{"compound": "K3Y2PuSe6", "space_group": "C2/m", "method": "r2SCAN+rVV10", "cell volume [Å³]": 697.2, "number of formula units Z": 2}
{"compound": "PtSi3P2", "space_group": "P1", "method": "DFT-HSE06", "unit cell volume (12 atoms) [Å³]": 203.5}
{"compound": "HfPdPtAl", "space_group": "F-43m", "method": "HISS", "cell volume V (16 atoms) [Å³]": 260.8}
{"compound": "RbZnSbI6", "space_group": "P312", "method": "MACE-MPA-0 (machine-learned potential)", "unit-cell volume (Z = 1) [Å³]": 429.1, "volume per atom [Å³]": 47.67}
{"compound": "Au3Sn2Sb2", "space_group": "C2/m", "method": "SevenNet-0 (machine-learned potential)", "unit cell volume (14 atoms) [Å³]": 354.4}
{"compound": "Pd3Cd", "space_group": "Pm-3m", "method": "DFT (LDA)", "cell volume [Å³]": 59.85, "number of formula units Z": 1}
{"compound": "BiO2", "space_group": "P4/m", "method": "r2SCAN+rVV10", "unit cell volume (24 atoms) [Å³]": 465.1}
{"compound": "NbIrSi", "space_group": "Pnma", "method": "DFT-r2SCAN", "unit-cell volume [Å³]": 177.6, "number of atoms in the cell": 12}
{"compound": "Mg2Hg5S5Se2", "space_group": "Cm", "method": "PET-OMat-S (machine-learned potential)", "unit-cell volume [Å³]": 750.3, "number of formula units Z": 2}
{"compound": "ordered LaTe0.5Se0.25S0.25", "space_group": "P2/m", "method": "DFT-PBEsol", "unit-cell volume [Å³]": 233.1, "number of atoms in the cell": 8}
{"compound": "TlPO4", "space_group": "Cmcm", "method": "r2SCAN+rVV10", "conventional cell volume [Å³]": 308.9, "number of atoms in the cell": 24}
{"compound": "fluorite-type NbH2", "space_group": "Fm-3m", "method": "DFT-PBE", "unit-cell volume (12 atoms) [Å³]": 94.88}
{"compound": "MgCd3Ti4Bi4", "space_group": "Amm2", "method": "DFT-r2SCAN", "cell volume V [Å³]": 549.1, "number of formula units Z": 2, "volume per atom [Å³]": 22.88}
{"compound": "PuOs2", "space_group": "P63/mmc", "method": "DFT-r2SCAN", "volume of the conventional unit cell [Å³]": 215.8, "number of formula units Z": 4}
{"compound": "SrMg2As2", "space_group": "P-3m1", "method": "DFT-PBEsol", "remark": "doubtful", "unit cell volume [Å³]": 123.1, "number of atoms in the cell": 5}
{"compound": "BiSI", "space_group": "P4/nmm", "method": "r2SCAN+rVV10", "cell volume (6 atoms) [Å³]": 196.0}
{"compound": "V2SnPbH2", "space_group": "Pmm2", "method": "DFT-PBEsol", "cell volume V (6 atoms) [Å³]": 77.70}
{"compound": "Zr4FeNi", "space_group": "I422", "method": "PET-OMat-S (machine-learned potential)", "unit cell volume [Å³]": 222.7, "number of formula units Z": 2, "volume per atom [Å³]": 18.56}
{"compound": "GeNb2O6", "space_group": "C2/c", "method": "DFT-r2SCAN", "unit cell volume [Å³]": 455.8, "number of formula units Z": 4}
{"compound": "TaW3S7Se", "space_group": "P3m1", "method": "rev-vdW-DF2", "volume of the conventional unit cell [Å³]": 225.0, "number of formula units Z": 1}
{"compound": "InAlNSb", "space_group": "Cm", "method": "rVV10", "volume of the conventional unit cell (16 atoms) [Å³]": 339.5, "volume per atom [Å³]": 21.22}
{"compound": "CoMoF7", "space_group": "P-3", "method": "r2SCAN+U+rVV10", "unit cell volume [Å³]": 698.8, "number of atoms in the cell": 54, "volume per atom [Å³]": 12.94}
{"compound": "NiSi2O5", "space_group": "C2/c", "method": "r2SCAN+U", "volume of the unit cell (32 atoms) [Å³]": 386.2}
{"compound": "SrNi2Si2N", "space_group": "I4/mmm", "method": "DFT-HSE06", "unit-cell volume [Å³]": 172.0, "number of atoms in the cell": 12, "volume per atom [Å³]": 14.34}